DFT results

r2SCAN+rVV10 predicts that an orthorhombic BaAu₂P₄ (001)/tetragonal SrTiN₂ (001) junction has a minimum interfacial distance of 1.67 Å.